Calculations on rhodium diarsenide (RhAs2) (space group P21/c) with GW (G0W0 from r2SCAN) yield a VBM quasiparticle weight Z of 0.77 and a QP weight at the CBM of 0.76. With GW (G0W0 from r2SCAN), we obtain for Cu2InAlS4 (space group I-42m) a VBM quasiparticle weight Z of 0.71 and a QP weight at the CBM of 0.79. Calculations on Sr2CuInO3S (space group P4/nmm) with GW (G0W0 from r2SCAN) yield a VBM quasiparticle weight Z of 0.73 and a QP weight at the CBM of 0.82. With GW (G0W0 from r2SCAN), we obtain for V2O3 (space group C2/c) a VBM quasiparticle weight Z of 0.62 and a QP weight at the CBM of 0.65. Calculations on La2N2S (space group C2/c) with GW (G0W0 from r2SCAN) yield a VBM quasiparticle weight Z of 0.74 and a QP weight at the CBM of 0.78. Calculations on ordered PtSe1.5S0.5 (space group P-3m1) with GW (G0W0 from HSE06) yield a VBM quasiparticle weight Z of 0.77 and a QP weight at the CBM of 0.78. Calculations on Cu2ZnIn2S5 (space group Cm) with GW (G0W0 from r2SCAN) yield a VBM quasiparticle weight Z of 0.68 and a QP weight at the CBM of 0.76.